| crystal | symmetry | method | result |
|---|---|---|---|
| Cu2SF | Imma | DFT (r2SCAN) | C44 13.8 GPa; C55 10.2 GPa; C66 31.5 GPa |
| SiBr3 | C2/m | r2SCAN+rVV10 | C11 19.2 GPa; C12 4.2 GPa; C13 2.6 GPa; C22 19.7 GPa; C23 2.7 GPa; C33 21.3 GPa |
| Al4Au3TiLa2 | P-4m2 | DFT (r2SCAN) | C11 135 GPa; C12 66.2 GPa; C13 76.5 GPa; C33 137 GPa; C44 45.0 GPa; C66 39.7 GPa |
| β-PtI2 | P21/c | r2SCAN+rVV10 | C44 16.6 GPa; C55 10.9 GPa; C66 18.8 GPa; C15 -0.5 GPa; C25 4.9 GPa; C35 -5.9 GPa |
| Nb3P | I-4 | DFT (r2SCAN) | C11 287 GPa; C12 176 GPa; C13 153 GPa; C33 312 GPa; C44 75.9 GPa; C66 113 GPa |
| Zn5Ag3 | Cmmm | DFT (r2SCAN) | C44 48.8 GPa; C55 55.0 GPa; C66 54.7 GPa |
| Ag5LaS4 | C2/m | DFT (r2SCAN) | C46 -4.2 GPa |
| KGaSe2O6 | Pnma | DFT (r2SCAN) | C44 28.0 GPa; C55 36.5 GPa; C66 31.7 GPa |
| Ag3SbS3 | P21/c | DFT (r2SCAN) | C46 -3.0 GPa |
| Ru4ThB4 | I41/acd | DFT (r2SCAN) | C11 469 GPa; C12 146 GPa; C13 173 GPa; C33 460 GPa; C44 147 GPa; C66 115 GPa |
| Sr2Au3Al5 | Ibam | DFT (r2SCAN) | C44 49.6 GPa; C55 33.7 GPa; C66 44.6 GPa |
| Ag4TeO5 | I4/m | DFT (r2SCAN) | C11 116 GPa; C12 58.5 GPa; C13 76.5 GPa; C33 231 GPa; C44 29.0 GPa; C66 31.8 GPa |